Bi<sub>2</sub>GeSeTe<sub>3</sub> (R3m), two-dimensional (2D) nanosheet, 2 layers
functional: vdW-DF-C09
cleavage energy E<sub>cl</sub>: 0.52 J/m2

Ti2N2ClBr (Pmm2), sheet, 2 layers
functional: PBE+D3(BJ)
cleavage energy E<sub>cl</sub>: 0.30 J/m2

BrNiS (Pmmn), two-dimensional (2D) nanosheet, 1 layer
functional: optB88-vdW
cleavage energy E<sub>cl</sub>: 0.43 J/m2

platinum(IV) sulfide (PtS<sub>2</sub>) (P-3m1), two-dimensional (2D) nanosheet, 2 layers
functional: PBE+D3(BJ)
cleavage energy E<sub>cl</sub>: 0.61 J/m2